Simulation summary

crystal, functional, rigid work of separation [J m-2], interfacial spacing [Å], work function Φ of the contact [eV], vacuum level shift on adding the 2D layer [eV]
ML antimony telluride/indium (001), r2SCAN+rVV10, 0.432, 3.05, 4.09, 0.162